With PET-OMat-S (machine-learned potential), we obtain for Au5Zn4Sn in P4/mmm, tetragonal a unit cell volume (Z = 1) of 174.7 Å³ and a volume per atom of 17.47 Å³.

With r²SCAN+rVV10, we obtain for Ca3Sc4O9 in R-3, rhombohedral a unit cell volume (hexagonal axes, 48 atoms) of 617.9 Å³.

Calculations on InGa2BP4 in Pm, monoclinic with PBEsol yield a unit cell volume (8 atoms) of 151.7 Å³ and a volume per atom of 18.96 Å³.

With HSE06, we obtain for ScBiO3 in C2/m, monoclinic a unit cell volume (Z = 4) of 286.0 Å³ and a volume per atom of 14.30 Å³.

With LDA, we obtain for γ′-gallium monoselenide a unit cell volume (hexagonal axes, Z = 6) of 282.7 Å³.

Calculations on Nb2TaVGe4Sb4 in I4mm, tetragonal with PBEsol yield a unit cell volume (Z = 2) of 438.4 Å³.

Calculations on ScHfSi in P4/nmm with r²SCAN yield a unit cell volume of 120.7 Å³ and a number of atoms in the cell of 6.

Calculations on RbKCdS2 in I-4m2, tetragonal with r²SCAN yield a unit cell volume of 307.8 Å³, a number of atoms in the cell of 10 and a volume per atom of 30.78 Å³.

With optB86b-vdW, we obtain for PbFeO(BO3) in Pnma, orthorhombic a unit cell volume of 342.2 Å³ and a number of formula units Z of 4.

Calculations on Ag5Sn in C2/m with r²SCAN yield a unit cell volume (12 atoms) of 219.0 Å³.

Calculations on alpha-gallium sesquioxide in R-3c, rhombohedral with PBEsol yield a unit cell volume (hexagonal axes) of 291.2 Å³, a number of formula units Z of 6 and a volume per atom of 9.707 Å³.

Calculations on Mo (molybdenum) with PBEsol yield a unit cell volume (2 atoms) of 30.61 Å³.

With PBEsol, we obtain for V2CO in Cmcm a unit cell volume of 143.5 Å³ and a number of formula units Z of 4.

With optPBE-vdW, we obtain for BaSrBi2Cu2S6 in Amm2 a unit cell volume of 573.5 Å³ and a number of formula units Z of 2.

Calculations on CuInSiSe4 in I-4, tetragonal with MACE-MPA-0 (machine-learned potential) yield a unit cell volume (14 atoms) of 364.5 Å³.

With SevenNet-0 (machine-learned potential), we obtain for tetragonal lanthanum carbide a unit cell volume of 102.7 Å³ and a number of atoms in the cell of 6.